First-principles data

According to DFT (r2SCAN), a (10-11)-oriented Al2Ca3O6 surface (R3) has a surface formation energy of 1.18 J/m2.